Computed values

Al<sub>4</sub>NP<sub>2</sub>As [R3m]
functional: PBEsol
unit-cell volume (hexagonal axes, Z = 3): 440.2 Å³

CsLuO<sub>2</sub> [P6<sub>3</sub>/mmc]
functional: HSE06
unit-cell volume (8 atoms): 141.8 Å³

Mg<sub>2</sub>Zn<sub>3</sub>S<sub>2</sub>Se<sub>3</sub> [R3m]
functional: PET-OMat-S (machine-learned potential)
cell volume (hexagonal axes): 703.7 Å³
number of formula units Z: 3

InAuO [Pma2]
functional: optB88-vdW
unit cell volume (Z = 4): 247.8 Å³
volume per atom: 20.65 Å³

Pr<sub>2</sub>RuI<sub>2</sub> [P-3m1]
functional: r²SCAN+rVV10
volume of the conventional unit cell (Z = 1): 169.4 Å³

VO [Pmmn]
functional: PBE
cell volume (4 atoms): 38.16 Å³
volume per atom: 9.540 Å³

SrTa<sub>2</sub>O<sub>6</sub> (strontium metatantalate) [P4<sub>2</sub>/mnm]
functional: r2SCAN
conventional cell volume (18 atoms): 239.8 Å³
volume per atom: 13.32 Å³

TaAl<sub>6</sub> [C2/m]
functional: PET-OMAD-S (machine-learned potential)
conventional cell volume: 228.9 Å³
number of atoms in the cell: 14

NdTlSe2 [R-3m]
functional: MS0
remark: not the ground state; doubtful: the cell isn't fully relaxed
volume of the conventional unit cell (hexagonal axes): 370.3 Å³
number of atoms in the cell: 12

Pt<sub>2</sub>Ga<sub>2</sub>Te<sub>5</sub> [P6<sub>3</sub>/mmc]
functional: r²SCAN+rVV10
unit cell volume: 480.8 Å³
number of atoms in the cell: 18

2H-gallium antimonide
functional: r2SCAN
unit cell volume (Z = 2): 115.3 Å³

ordered Hf<sub>0.5</sub>Zr<sub>0.5</sub>O<sub>2</sub> [P-4m2]
functional: r2SCAN
cell volume (6 atoms): 66.65 Å³
volume per atom: 11.11 Å³